DFT results

## alpha-cobalt metavanadate, evaluated at temperature T = 300 K
r²SCAN+U results
wavenumber below which vibrational modes carry 50% of the heat current: 93 cm-1
wavenumber below which vibrational modes carry 90% of the heat current: 519 cm-1

## MgCdSi2P4 (space group I-4), at 600 K
DFT (r2SCAN) results
wavenumber below which vibrational modes carry 50% of the heat current: 43 cm-1
wavenumber below which vibrational modes carry 90% of the heat current: 165 cm-1

## CaSe2O5 (space group Pbcn), at 300 K
DFT (r2SCAN) results
wavenumber below which vibrational modes carry 90% of the heat current: 256 cm-1

## L12 NbRu3, evaluated at temperature T = 300 K
DFT (r2SCAN) results
wavenumber below which vibrational modes carry 50% of the heat current: 131 cm-1
wavenumber below which vibrational modes carry 90% of the heat current: 170 cm-1

## CuHg2BSe4 (space group No. 82), evaluated at temperature T = 300 K
DFT (r2SCAN) results
wavenumber below which vibrational modes carry 50% of the heat current: 19 cm-1
wavenumber below which vibrational modes carry 90% of the heat current: 90 cm-1

## CaFe2Si4O12 (space group No. 5), evaluated at temperature T = 600 K
r²SCAN+U results
wavenumber below which vibrational modes carry 50% of the heat current: 78 cm-1
wavenumber below which vibrational modes carry 90% of the heat current: 317 cm-1

## Gd3SbO7 (space group No. 63), evaluated at temperature T = 300 K
DFT (r2SCAN) results
wavenumber below which vibrational modes carry 50% of the heat current: 66 cm-1
wavenumber below which vibrational modes carry 90% of the heat current: 379 cm-1

## BaYCuS3 (space group No. 63), evaluated at temperature T = 600 K
DFT (r2SCAN) results
wavenumber below which vibrational modes carry 50% of the heat current: 55 cm-1
wavenumber below which vibrational modes carry 90% of the heat current: 148 cm-1

## Ba2FeRuO6 (space group No. 225), evaluated at temperature T = 300 K
r²SCAN+U results
wavenumber below which vibrational modes carry 50% of the heat current: 81 cm-1
wavenumber below which vibrational modes carry 90% of the heat current: 254 cm-1

## Ag2BeGeO4 (space group I-4), at 300 K
DFT (r2SCAN) results
wavenumber below which vibrational modes carry 50% of the heat current: 53 cm-1
wavenumber below which vibrational modes carry 90% of the heat current: 314 cm-1

## LaScS3 (space group No. 62), evaluated at temperature T = 600 K
DFT (r2SCAN) results
wavenumber below which vibrational modes carry 50% of the heat current: 60 cm-1
wavenumber below which vibrational modes carry 90% of the heat current: 253 cm-1

## YWN3 (space group No. 15), evaluated at temperature T = 600 K
DFT (r2SCAN) results
wavenumber below which vibrational modes carry 50% of the heat current: 54 cm-1
wavenumber below which vibrational modes carry 90% of the heat current: 164 cm-1

## ytterbium oxychloride (YbOCl) (space group No. 166), evaluated at temperature T = 300 K
r²SCAN+rVV10 results
wavenumber below which vibrational modes carry 50% of the heat current: 65 cm-1
wavenumber below which vibrational modes carry 90% of the heat current: 131 cm-1

## Li3LaTe3 (space group No. 148), evaluated at temperature T = 300 K
r²SCAN+rVV10 results
wavenumber below which vibrational modes carry 50% of the heat current: 29 cm-1
wavenumber below which vibrational modes carry 90% of the heat current: 69 cm-1

## Na2ZnSi2O6 (space group Fdd2), at 300 K
DFT (r2SCAN) results
wavenumber below which vibrational modes carry 50% of the heat current: 53 cm-1
wavenumber below which vibrational modes carry 90% of the heat current: 284 cm-1

## Ba2InO3Br (space group No. 129), evaluated at temperature T = 300 K
DFT (r2SCAN) results
wavenumber below which vibrational modes carry 50% of the heat current: 48 cm-1
wavenumber below which vibrational modes carry 90% of the heat current: 286 cm-1

## Ba2HoRuO6 (space group Fm-3m), at 300 K
DFT (r2SCAN) results
wavenumber below which vibrational modes carry 50% of the heat current: 82 cm-1
wavenumber below which vibrational modes carry 90% of the heat current: 182 cm-1

## Ba4TeSeS2 (space group No. 10), evaluated at temperature T = 300 K
r²SCAN+rVV10 results
wavenumber below which vibrational modes carry 50% of the heat current: 37 cm-1
wavenumber below which vibrational modes carry 90% of the heat current: 83 cm-1

## MnTi2O5 (space group No. 63), evaluated at temperature T = 300 K
r²SCAN+U results
wavenumber below which vibrational modes carry 50% of the heat current: 78 cm-1
wavenumber below which vibrational modes carry 90% of the heat current: 285 cm-1

## double perovskite Sr2CoNbO6 (space group No. 225), evaluated at temperature T = 300 K
r²SCAN+U results
wavenumber below which vibrational modes carry 50% of the heat current: 124 cm-1
wavenumber below which vibrational modes carry 90% of the heat current: 353 cm-1

## CoGa3 (space group P42/mnm), at 600 K
DFT (r2SCAN) results
wavenumber below which vibrational modes carry 50% of the heat current: 55 cm-1
wavenumber below which vibrational modes carry 90% of the heat current: 232 cm-1

## Sr2MgP2 (space group Cmc21), at 600 K
r²SCAN+rVV10 results
wavenumber below which vibrational modes carry 50% of the heat current: 49 cm-1
wavenumber below which vibrational modes carry 90% of the heat current: 136 cm-1

## BeGeAsP (space group No. 9), evaluated at temperature T = 300 K
DFT (r2SCAN) results
wavenumber below which vibrational modes carry 50% of the heat current: 66 cm-1
wavenumber below which vibrational modes carry 90% of the heat current: 128 cm-1

## TaVO4 (space group No. 14), evaluated at temperature T = 600 K
r²SCAN+U results
wavenumber below which vibrational modes carry 50% of the heat current: 88 cm-1
wavenumber below which vibrational modes carry 90% of the heat current: 261 cm-1

## lanthanum pentaphosphide (LaP5) (space group No. 11), evaluated at temperature T = 300 K
DFT (r2SCAN) results
wavenumber below which vibrational modes carry 50% of the heat current: 51 cm-1
wavenumber below which vibrational modes carry 90% of the heat current: 148 cm-1

## MnAlSi (space group No. 62), evaluated at temperature T = 600 K
DFT (r2SCAN) results
wavenumber below which vibrational modes carry 50% of the heat current: 162 cm-1
wavenumber below which vibrational modes carry 90% of the heat current: 325 cm-1

## rock-salt titanium carbide (space group No. 225), evaluated at temperature T = 300 K
DFT (r2SCAN) results
wavenumber below which vibrational modes carry 50% of the heat current: 208 cm-1
wavenumber below which vibrational modes carry 90% of the heat current: 373 cm-1

## Dy(SeO3)Cl (space group Pnma), at 600 K
DFT (r2SCAN) results
wavenumber below which vibrational modes carry 50% of the heat current: 44 cm-1
wavenumber below which vibrational modes carry 90% of the heat current: 175 cm-1

## Ba4HfO6 (space group No. 167), evaluated at temperature T = 600 K
DFT (r2SCAN) results
wavenumber below which vibrational modes carry 50% of the heat current: 46 cm-1
wavenumber below which vibrational modes carry 90% of the heat current: 200 cm-1

## ordered Hg0.5Cd0.5Te (space group No. 8), evaluated at temperature T = 300 K
r²SCAN+rVV10 results
wavenumber below which vibrational modes carry 50% of the heat current: 27 cm-1
wavenumber below which vibrational modes carry 90% of the heat current: 75 cm-1

## Mg2Ga2Se3S2 (space group No. 164), evaluated at temperature T = 600 K
r²SCAN+rVV10 results
wavenumber below which vibrational modes carry 50% of the heat current: 64 cm-1
wavenumber below which vibrational modes carry 90% of the heat current: 104 cm-1

## GaCrF6 (space group No. 148), evaluated at temperature T = 300 K
r²SCAN+U results
wavenumber below which vibrational modes carry 50% of the heat current: 83 cm-1
wavenumber below which vibrational modes carry 90% of the heat current: 204 cm-1